{"formula": "Nb5Fe4Si4", "sg": "I4/m", "xc": "r2SCAN", "C11 [GPa]": 303, "C12 [GPa]": 142, "C13 [GPa]": 140, "C33 [GPa]": 278, "C44 [GPa]": 117, "C66 [GPa]": 118}
{"formula": "Np(P2S6)2", "sg": "I4_1/a", "case": "Np-237 Moessbauer spectrometry", "xc": "r2SCAN", "isomer shift at Np nuclei (NpAl2 standard) [mm/s]": 3}
{"formula": "Ca6AsN2Br3", "sg": "C2/m", "xc": "r2SCAN", "E_f [eV atom⁻¹]": -1.7}
{"formula": "BaAs3", "sg": "C2/m", "case": "biaxially strained by +1.6% in the (001) plane", "xc": "PET-OMAD-S (machine-learned potential)", "mean atomic volume [Å3/atom]": 27}